DFT results

Within an optimally tuned hybrid (PBE-based), the barium zirconium titanium oxide Ba2ZrTiO6 in P4mm is found to have a short-range HFX fraction αSR (tuned) of 22.5 % and a spread of the WF selected for tuning of 1.48 Å².